| compound | symmetry | case | functional | remark | E_form [eV atom⁻¹] |
|---|---|---|---|---|---|
| Pb7Bi4Se13 | C2/m | - | HSEsol | - | -0.51 |
| rhombohedral CdAl4Sb4S | R3m, #160 | - | SevenNet-0 (machine-learned potential) | - | -0.30 |
| monoclinic LiSrFeF6 | P21/c, #14 | - | r2SCAN+U | - | -3.31 |
| Hf4BiSbAs2 | P-6m2 | - | r²SCAN | - | -0.82 |
| BaNi2Al | Cmme | no spin | r²SCAN | - | -0.34 |
| monoclinic Mn2SnS6 | C2/m, #12 | - | r2SCAN+rVV10 | - | -0.68 |
| trigonal CuSn2Bi3 | P3, #143 | - | r2SCAN+rVV10 | - | 0.04 |
| orthorhombic LiSn2Se3 | Immm, #71 | - | r2SCAN+rVV10 | - | -0.69 |
| monoclinic Nb3VO8 | Cm, #8 | - | r²SCAN | - | -2.77 |
| orthorhombic SnSi5 | Fmm2, #42 | - | MACE-MPA-0 (machine-learned potential) | - | 0.17 |
| cubic CaCdCu4 | F-43m, #216 | - | HSE06 | doubtful: it includes the strain energy of another functional's geometry | -0.13 |
| monoclinic CsBi2NbSe6 | C2/m, #12 | - | r²SCAN | doubtful: it includes the strain energy of another functional's geometry | -0.70 |
| monoclinic Li2AgF4 | C2/c, #15 | - | r²SCAN | - | -2.35 |
| tetragonal BaCuAgSn2 | I-4m2, #119 | - | r²SCAN | - | -0.37 |
| L12 PdCu3 | - | - | PBEsol | - | -0.09 |
| trigonal BaSrMg2Zn2P4 | P-3m1, #164 | - | r2SCAN+rVV10 | - | -0.98 |
| Sr2V0.5Cr0.5O4 | I4/mmm | random alloy | r2SCAN+U | - | -2.94 |
| monoclinic NiSn(SO4)2 | C2/m, #12 | - | r2SCAN+U | - | -1.52 |
| rhombohedral CaSn2Bi2 | R-3m, #166 | - | HSE06 | - | -0.29 |
| tetragonal Co2Pb3 | P-4c2, #116 | - | PBEsol | - | 0.35 |
| C5H5ClIP | P21/m | - | LDA | doubtful: it includes the strain energy of another functional's geometry | 0.00 |
| orthorhombic Cs4RbBr5 | Immm, #71 | - | r2SCAN+rVV10 | - | -2.01 |
| rhombohedral Cd4SSe2Te | R3m, #160 | - | PET-MAD-S 1.6 (machine-learned potential) | - | -0.60 |
| orthorhombic Y2Sc2GaN5 | Immm, #71 | - | r²SCAN | - | -1.60 |